Simulation summary

Li6NiH8 (Fm-3m)
functional: r2SCAN meta-GGA
calculated VBM–CBM gap: 0.32 eV